Calculations on Y₃Pd₂In₃ [P31m] with AM05 yield an electronic density of states near the Fermi level (within about 0.4 eV) of 0.602 states/eV per atom. With r2SCAN+rVV10, we obtain for v_Ga⁰ in Ba₃GaO₅ [I4/mcm] (36-atom cell) an electronic density of states near the Fermi level (within about 0.4 eV) of 0.720 states/eV per atom. With r2SCAN+rVV10, we obtain for SrCaIr₂In₈ [Pmm2] an electronic density of states near the Fermi level (within about 0.4 eV) of 0.266 states/eV per atom. Calculations on Cu4AlInS6 [Cm] with DFT-PBEsol yield an electronic density of states near the Fermi level (within about 0.4 eV) of 0.493 states/eV per atom. With DFT-PBEsol, we obtain for Ca₂ScPd₄Ge₃ [P4̄m2] an electronic density of states near the Fermi level (within about 0.4 eV) of 0.584 states/eV per atom. With HSE06+D3(BJ), we obtain for TaSe₂ [Cmce] an electronic density of states near the Fermi level (within about 0.4 eV) of 0.565 states/eV per atom. With WC, we obtain for AsTe [Fm3̄m] an electronic density of states near the Fermi level (within about 0.4 eV) of 0.520 states/eV per atom. Calculations on Y_W⁰ in Y₃WO₇ [C222₁] (44-atom cell) with hybrid DFT (HSE06) yield an electronic density of states near the Fermi level (within about 0.4 eV) of 0.121 states/eV per atom.